formula	symmetry	theory	remark	result	lab value
Li₂SnSe₃·7H₂O	P-1, No. 2	r2SCAN+rVV10	-	hull distance 0.0 meV/atom; cohesive energy 3.56 eV atom⁻¹; volumetric mass density 2.57 g/cm3; SOC-corrected formation energy -1.064 eV atom⁻¹	density 2.501 g/cm³ (triclinic, calculated from X-ray cell)
ErOCl	R-3m, No. 166	r2SCAN+rVV10	4f levels left out	hull distance 0.0 meV/atom; volumetric mass density 6.53 g/cm3	-
Ba2InIrO6	C2/m	r2SCAN	-	hull distance 16 meV/atom; cohesive energy 5.11 eV atom⁻¹; volumetric mass density 7.78 g/cm3; SOC-corrected formation energy -2.059 eV atom⁻¹	-
Li2Co3F8	C2/m	r2SCAN+U	-	hull distance 60 meV/atom; volumetric mass density 3.80 g/cm3	-
Li₂VBr₂Cl₂	Cmmm, No. 65	r2SCAN+U	-	hull distance 10 meV/atom; volumetric mass density 3.30 g/cm3	-
Ba₂PtNpO₆	C2/m, No. 12	r2SCAN	-	hull distance 36 meV/atom; cohesive energy 5.80 eV atom⁻¹; volumetric mass density 8.18 g/cm3; SOC-corrected formation energy -2.717 eV atom⁻¹	-
AgHfF6	Fm-3m	r2SCAN	-	hull distance 82 meV/atom; cohesive energy 4.78 eV atom⁻¹; volumetric mass density 4.47 g/cm3; SOC-corrected formation energy -2.963 eV atom⁻¹	-
PbCu₂(AsO₄)(OH)₃·2H₂O	P2₁/c, No. 14	r2SCAN+rVV10	-	hull distance 23 meV/atom; cohesive energy 3.93 eV atom⁻¹; volumetric mass density 4.58 g/cm3; SOC-corrected formation energy -1.093 eV atom⁻¹	-
RbBiMnCl6	P-31c	r2SCAN+U+rVV10	-	hull distance 23 meV/atom; volumetric mass density 3.30 g/cm3; SOC-corrected formation energy -1.519 eV atom⁻¹	-
CsBe₂MnCl₈	P-1, No. 2	r2SCAN+U+rVV10	-	hull distance 52 meV/atom; volumetric mass density 2.88 g/cm3	-
K₂AgAuCl₆	C2/m, No. 12	r2SCAN+rVV10	-	hull distance 7 meV/atom; cohesive energy 2.95 eV atom⁻¹; volumetric mass density 3.71 g/cm3; SOC-corrected formation energy -1.287 eV atom⁻¹	-
KScF4	C2/m	r2SCAN	-	hull distance 11 meV/atom; cohesive energy 5.29 eV atom⁻¹; volumetric mass density 2.65 g/cm3	-
Rb₂PbZr₃O₈	R3m, No. 160	r2SCAN	-	hull distance 61 meV/atom; cohesive energy 6.03 eV atom⁻¹; volumetric mass density 5.18 g/cm3; SOC-corrected formation energy -2.867 eV atom⁻¹	-
CuZnAs₂O₇	P2₁/c, No. 14	r2SCAN	-	hull distance 14 meV/atom; cohesive energy 4.11 eV atom⁻¹; volumetric mass density 4.89 g/cm3	-
KNa2PtO2	Pnnm	r2SCAN	-	hull distance 49 meV/atom; cohesive energy 3.54 eV atom⁻¹; volumetric mass density 4.83 g/cm3; SOC-corrected formation energy -1.140 eV atom⁻¹	-
NaCd2ScCl8	P2/m	r2SCAN+rVV10	-	hull distance 26 meV/atom; cohesive energy 3.43 eV atom⁻¹; volumetric mass density 3.31 g/cm3	-